DFT results

## largely disordered AlAu on amorphous ZrO2 with 7 O/nm² between them
r2SCAN results
remark: a learned potential made the glass; this method failed its lab check
effective metal work function: 3.828 eV